Simulation summary

Task: estimate the DFT-r2SCAN result for half-Heusler LiAlSi.
Answer: unit cell volume (Z = 4) 206.9 Å³

Q: What does DFT-PBEsol give for Ag1 Li2 Sn1 (space group No. 225)?
A: The volume of the conventional unit cell (16 atoms) is 265.7 Å³ and the volume per atom is 16.61 Å³.

Task: estimate the DFT-r2SCAN result for Be3 Fe2 Ni1 (space group No. 194).
Answer: cell volume 112.2 Å³, number of atoms in the cell 12 and volume per atom 9.350 Å³

Task: estimate the DFT-r2SCAN result for zinc-blende ScN.
Answer: volume of the conventional unit cell 115.6 Å³ and number of atoms in the cell 8

Task: estimate the r2SCAN+rVV10 result for Cl1 Cs1 I2 Sn1 (space group No. 8).
Answer: unit cell volume 424.6 Å³ and number of formula units Z 2

Q: What does DFT-PBEsol give for NaLaHf2O6 (space group Imm2)?
A: The unit cell volume is 260.8 Å³ and the number of formula units Z is 2.

Task: estimate the DFT-r2SCAN result for Hf3 N4 Y2 (space group No. 164).
Answer: volume of the conventional unit cell (Z = 1) 127.0 Å³ and volume per atom 14.11 Å³

Task: estimate the r2SCAN+rVV10 result for K3Ba2SrBi3 (space group Imm2).
Answer: cell volume 838.1 Å³, number of formula units Z 2 and volume per atom 46.56 Å³

Task: estimate the DFT-r2SCAN result for YRhAgAu (space group Pmmm).
Answer: cell volume V 72.56 Å³ and number of formula units Z 1

Task: estimate the DFT-r2SCAN result for Ge1 S1 Th1 (space group No. 139).
Answer: unit-cell volume 270.1 Å³, number of atoms in the cell 12 and volume per atom 22.51 Å³

Q: What does MACE-MPA-0 (machine-learned potential) give for Mo1 N2 Nb1 (space group No. 194)?
A: The unit cell volume (8 atoms) is 83.13 Å³.

Q: What does DFT-PBE give for Sc2 Si4 Zr3 (space group No. 14)?
A: The volume of the unit cell is 333.5 Å³, the number of atoms in the cell is 18 and the volume per atom is 18.53 Å³.